Computed values

Task: estimate the r2SCAN+U result for monoclinic Na2CrF4 [P2_1/c].
Answer: conduction-band effective mass 0.90 m₀